DFT results

r2SCAN+rVV10 run on intermetallic SnBi (#44) finished: volume of the conventional unit cell (Z = 2) = 121.4 Å³, volume per atom = 30.35 Å³
r²SCAN run on Ge₂WO₅ (#14) finished: cell volume = 1076 Å³, number of atoms in the cell = 64, volume per atom = 16.82 Å³
r2SCAN+SOC run on intermetallic Pd₄InGaAl₄ (#12) finished: unit cell volume (20 atoms) = 334.2 Å³
r2SCAN+rVV10 run on BeP₂O₆ (#1) finished: unit cell volume (9 atoms) = 119.1 Å³
r²SCAN run on ScMgB (P63/mmc) finished: cell volume (Z = 4) = 200.9 Å³
r²SCAN run on intermetallic MgCu₃Au₆ (#123) finished: volume of the conventional unit cell = 312.0 Å³, number of atoms in the cell = 20
HSE12 run on iron antimonide Fe₂Sb₃ (#167) (remark: doubtful) finished: unit cell volume (hexagonal axes) = 675.0 Å³, number of formula units Z = 6
r²SCAN run on Li3NbS4 (I-42m) finished: volume of the conventional unit cell = 348.5 Å³, number of atoms in the cell = 16, volume per atom = 21.78 Å³